Ge2Bi3SbSe8 (Pm); r2SCAN+rVV10; hole mass (harmonic mean over directions) 0.336 m_e; energy of mixing from GeBi2Se4 and GeSb2Se4 in the R3m structure 1.053 meV/atom
Ba2Ta3WO12 (R-3m); HSE06; computed band gap 1.70 eV